DFT results

SrMgIn4Pd2 (space group Immm) by DFT (PBEsol) → volume of the conventional unit cell 360.7 Å³, number of formula units Z 2
In31SbTe32S16 (space group Cm) by HSEsol → unit cell volume 5157 Å³, number of atoms in the cell 160
BaO8SSeSr (space group #156) by r2SCAN+D3(BJ)-ATM → volume of the unit cell (Z = 1) 211.6 Å³
Cr2ORbSe2 (space group #123) by DFT (r2SCAN) → cell volume (Z = 1) 122.5 Å³
AlO3Y (space group #26) by SevenNet-l3i5 (machine-learned potential) → volume of the conventional unit cell 113.0 Å³, number of formula units Z 2
Al16NbNi2Ta4Ti (space group #42) by DFT (PBEsol) → conventional cell volume (Z = 4) 1467 Å³
SSeW (space group #160) by PBE+D3(BJ) → cell volume V (hexagonal axes, 9 atoms) 166.5 Å³
Al2AsIn3Sb4 (space group #160) by DFT (PBEsol) → cell volume V (hexagonal axes) 931.0 Å³, number of formula units Z 3
B2CLaPt2 (space group #139) by DFT (r2SCAN) → unit-cell volume (12 atoms) 162.1 Å³, volume per atom 13.51 Å³
O6Sc2SrTi (space group #155) by MACE-MPA-0 (machine-learned potential) → cell volume V (hexagonal axes) 388.7 Å³, number of formula units Z 3, volume per atom 12.96 Å³
CuLaP2 (space group #42) by DFT (r2SCAN) → unit cell volume (Z = 8) 613.1 Å³
NbO4V (space group #60) by DFT (PBEsol) → unit-cell volume 253.5 Å³, number of atoms in the cell 24